| crystal | symmetry | method | result |
|---|---|---|---|
| Gd3CuO6 | P-1 | r²SCAN+U, with HSE06's ε∞ | highest vibration at Γ, with the longitudinal shift 674 cm⁻¹; static birefringence 0.762 |
| Mn3Fe4V6O24 | P-1, No. 2 | r²SCAN+U+rVV10, with HSE06's ε∞ | highest vibration at Γ, with the longitudinal shift 1013 cm⁻¹ |
| RbNa2CrO4 | P2_1/m, No. 11 | r²SCAN+U, with HSE06's ε∞ | highest vibration at Γ, with the longitudinal shift 896 cm⁻¹ |